{"compound": "Zn2RbSb2", "space_group": "I4/mmm, no. 139", "method": "DFT (r2SCAN)", "resistivity at 300 K of a square wire 8 nm wide in r2SCAN [μΩ cm]": 32.6}
{"compound": "B2 ScRh", "space_group": "Pm-3m", "method": "DFT (r2SCAN)", "resistivity at 300 K of a square wire 8 nm wide in r2SCAN [μΩ cm]": 22.6}
{"compound": "Sc3TlN", "space_group": "Pm-3m", "method": "DFT (r2SCAN)", "resistivity at 300 K of a square wire 8 nm wide in r2SCAN [μΩ cm]": 44.0}
{"compound": "LiOs2Be7Si2", "space_group": "P3m1", "method": "DFT (r2SCAN)", "resistivity at 300 K of a square wire 8 nm wide in r2SCAN [μΩ cm]": 62.3}